DFT results

Compound	Symmetry	System	Theory	Result
MgAu4ZnAl2	R-3m	-	DFT-r2SCAN	volume 16.2 Å3/atom
K2PdSe2	No. 71	-	r2SCAN with spin–orbit coupling	spin splitting of the valence band 0.00 meV; valence-band spin-splitting coefficient α 0.00 eV Å; spin splitting of the conduction band 0.00 meV; SOC-induced spin-splitting parameter α (conduction band) 0.00 eV Å
CaHfN2	No. 129	-	PET-OMat-S (machine-learned potential)	arithmetic mean of the Voigt and Reuss shear moduli 29.89 GPa; Hill-averaged Young's modulus 82.55 GPa; stiffness matrix element C11 133.3 GPa; stiffness matrix element C12 122.7 GPa; stiffness matrix element C13 85.67 GPa; stiffness matrix element C33 185.7 GPa
Au3InGaSb(001) surface	No. 11	8.1 Å thick film	HSEsol	calculated electronic band gap 0.00 eV